DFT results

crystal; symmetry; system; method; result
Mo₁₉O₄₉; P1, triclinic; -; r²SCAN+U; magnetic moment per atom 0.00 μB per atom
GaAlPAs; P3m1, trigonal; +3% biaxial strain parallel to (0001); BEEF-vdW; V/N 23.5 Å³ per atom
MgRh₄Sn₆; I4̄2m, tetragonal; -; r²SCAN; "absorptive part of the interband relative permittivity at 0.5 eV 32; absorptive part of the interband relative permittivity at 0.75 eV 26; absorptive part of the interband relative permittivity at 1 eV 17; absorptive part of the interband relative permittivity at 1.25 eV 13; absorptive part of the interband relative permittivity at 1.5 eV 15; absorptive part of the interband relative permittivity at 2 eV 16"
MgHgIrCu3; R3m; -; r²SCAN; V/N 14.8 Å³ per atom